First-principles data

r2SCAN+U gives CuCrO2 (R-3m) (at 300 K) a median free path ℓ of the phonons that carry heat of 130 nm, a median speed of heat-carrying phonons of 3.9 km s⁻¹ and a median τph (heat carriers) of 26 ps.

r2SCAN predicts that Mg2CaBaGe2 (P-3m1) (at T = 300 K) has a median free path ℓ of the phonons that carry heat of 11 nm, a median speed of heat-carrying phonons of 2.4 km s⁻¹ and a median τph (heat carriers) of 4.6 ps.